DFT results

When TiZnSn₆ [P-3, trigonal] is calculated with DFT-r2SCAN (remark: the magnetic order is undecided), the total magnetic moment is 1.0 μB per formula unit.

We ran DFT-r2SCAN on MoSb₂O₈ [P2/c, monoclinic] and found that its total magnetic moment per formula unit is 0.00 μB.

When YAuIn₂ [I4/mmm, tetragonal] is calculated with DFT-r2SCAN, the magnetic moment is 0.00 μB/formula unit.

When VFePd₄ [Pmmm, orthorhombic] is calculated with DFT-r2SCAN, the magnetic moment is 2.16 μB per formula unit.

When CrIr3 [Pm-3m] is calculated with DFT-PBEsol, the total magnetic moment per formula unit is 1.11 μB.

When Bi₃SnO₇ [C222₁, orthorhombic] is calculated with DFT-r2SCAN, the total magnetic moment is 0.00 μB per formula unit.

We ran DFT-PBEsol on NiBi₂PbO₆ [R3, rhombohedral] (remark: other calculations of this phase find no net moment) and found that its magnetic moment per formula unit is 2.0 μB.

When Zn₈Be₈Ge₁₆PN₃₁ [P1, triclinic] is calculated with B3LYP, the total spin moment is 0.00 μB/formula unit.

We ran N12 on VSn2I6 [C2/m] and found that its total magnetic moment is 3.00 μB/formula unit.

We ran DFT-r2SCAN on Ba₂NbO₃N [Imm2, orthorhombic] and found that its total magnetic moment per formula unit is 0.00 μB.

We ran DFT-r2SCAN on Ba2PtN2 [I4/mmm] and found that its net magnetic moment is 0.00 μB per formula unit.

When CsMnVO₄ [I-4, tetragonal] is calculated with r2SCAN+U, the magnetic moment is 0.00 μB per formula unit.

When KPbBiCl₆ [F-43m, cubic] is calculated with r2SCAN+rVV10, the magnetic moment is 0.00 μB per formula unit.

When Zr₃CoAl₃Sn₂ [P-62m, hexagonal] is calculated with DFT-HSE06, the total spin moment is 1.54 μB per formula unit.

When CaIr₂GaSi [I4mm, tetragonal] is calculated with DFT-r2SCAN, the magnetic moment is 0.00 μB/formula unit.

When NaV2O5 [Pmmn] is calculated with r2SCAN+U, the total magnetic moment is 0.00 μB/formula unit.

We ran PBEsol+SOC on RbIrAsO₆ [P312, trigonal] (remark: another spin order may be lower) and found that its magnetic moment per formula unit is 1.01 μB.

We ran DFT-r2SCAN on Ni₆GaSi [P4/mmm, tetragonal] and found that its magnetic moment is 1.27 μB/formula unit.

When CuAlTeSe [I2₁2₁2₁, orthorhombic] is calculated with r2SCAN+rVV10, the magnetic moment is 0.00 μB per formula unit.

When CuSn₂GeO₄ [Cm, monoclinic] is calculated with DFT-r2SCAN (remark: another spin order may be lower), the total magnetic moment is 1.00 μB/formula unit.

When ThGeTe [P4/nmm, tetragonal] is calculated with DFT-r2SCAN, the total spin moment is 0.00 μB/formula unit.

We ran HSE12s on ZrCoNiIn [F-43m, cubic] and found that its total spin moment per formula unit is 2.0 μB.

We ran DFT-r2SCAN on Y₂InS [P6₃/mmc, hexagonal] and found that its magnetic moment is 0.00 μB per formula unit.

When Cs2CuNiCl6 [P-3m1] is calculated with r2SCAN+rVV10 (remark: another spin order may be lower), the total magnetic moment per formula unit is 3.0 Bohr magnetons.